Calculated properties

RuInSr2O6 [P42/n, #86] was studied in r2SCAN, where its enthalpy of formation equals -2.22 eV atom⁻¹.

Lu3As2Te [P63/mmc] was studied in r²SCAN+rVV10, where its enthalpy of formation equals -1.67 eV atom⁻¹.

Within rev-vdW-DF2, TaPbS2 [P-6m2, #187] is found to have an enthalpy of formation of -0.94 eV atom⁻¹.

InNaF4 [P2/c, #13] was studied in r2SCAN, where its enthalpy of formation equals -2.89 eV atom⁻¹.

Within PBE, UNTe [P4/nmm, #129] is found to have an enthalpy of formation of -1.20 eV atom⁻¹.

Within r²SCAN+rVV10, CoNa2Te2F [P-3m1, #164] is found to have an enthalpy of formation of -1.22 eV atom⁻¹.

Within r2SCAN, ReNaN2 [R3m, #160] is found to have an enthalpy of formation of -0.48 eV atom⁻¹.

Within r2SCAN, AlCu3 [I4/mmm, #139] is found to have an enthalpy of formation of -0.20 eV atom⁻¹. As measured, AlCu3 (phase not stated) has a formation enthalpy of -16.8 kcal/mol (298 K).

Sn2InPd [P-3m1, #164] was studied in PBEsol, where its enthalpy of formation equals -0.31 eV atom⁻¹.

Within r²SCAN+D4, CdB21N21 [P-6, #174] is found to have an enthalpy of formation of -1.33 eV atom⁻¹.

PbBa3S2O10 [Cm, #8] was studied in SevenNet-l3i5 (machine-learned potential), where its enthalpy of formation equals -2.13 eV atom⁻¹.

Within r2SCAN, PtIrRh [P4mm, #99] is found to have an enthalpy of formation of -0.03 eV atom⁻¹.